Task: estimate the OFR2 result for Ga2PdPtSc2 in P-6m2.
Answer: volume of the unit cell (Z = 1) 100.7 Å³ and volume per atom 16.78 Å³

Task: estimate the GGA-PBEsol result for mercury monochloride (HgCl) in I4_1/amd (remark: doubtful).
Answer: volume of the unit cell (16 atoms) 398.8 Å³

Task: estimate the SevenNet-0 (machine-learned potential) result for ordered Sr0.5Ca0.5 in P4/mmm.
Answer: volume of the unit cell 96.70 Å³ and number of atoms in the cell 2

Task: estimate the r2SCAN+rVV10 result for Cu4MnSb2 in R-3m.
Answer: volume of the unit cell (hexagonal axes) 343.6 Å³ and number of formula units Z 3

Task: estimate the GGA-PBEsol result for Al3CuNi2 in P4/mmm.
Answer: volume of the unit cell 72.45 Å³ and number of atoms in the cell 6

Q: What does r²SCAN give for AlInS3 in C2/m?
A: The volume of the unit cell (Z = 4) is 433.8 Å³ and the volume per atom is 21.69 Å³.

Q: What does r²SCAN give for Al2BiAsTe4 in P2/m?
A: The volume of the unit cell is 218.6 Å³, the number of formula units Z is 1 and the volume per atom is 27.33 Å³.

Task: estimate the SevenNet-l3i5 (machine-learned potential) result for ordered Al0.5Ga0.5As in Pmn2_1.
Answer: volume of the unit cell (8 atoms) 189.9 Å³

Q: What does r2SCAN+rVV10 give for Hg2P2O7·2H2O in P-1?
A: The volume of the unit cell (34 atoms) is 368.6 Å³.

Task: estimate the r²SCAN result for MgTi2In4 in I4/mmm.
Answer: volume of the unit cell 310.0 Å³ and number of formula units Z 2

Q: What does GFN1-xTB (tight binding) give for Al6GaBP8 in F-43m?
A: The volume of the unit cell is 1304 Å³ and the number of atoms in the cell is 64.

Task: estimate the r²SCAN result for ZnCoHfSc in P4mm.
Answer: volume of the unit cell 68.04 Å³ and number of atoms in the cell 4

Task: estimate the PET-OMAD-S (machine-learned potential) result for stannite-type ZnCu2GeTe4.
Answer: volume of the unit cell (16 atoms) 428.6 Å³ and volume per atom 26.79 Å³

Q: What does MACE-MPA-0 (machine-learned potential) give for Pd2NiV4 in Cmmm?
A: The volume of the unit cell (14 atoms) is 192.8 Å³.

Q: What does HSE06 give for zinc metatitanate (ZnTiO3) in R32?
A: The volume of the unit cell (hexagonal axes, 30 atoms) is 312.3 Å³.

Q: What does GGA-PBE give for Al2RuBiO6 in R3?
A: The volume of the unit cell (hexagonal axes) is 324.4 Å³ and the number of atoms in the cell is 30.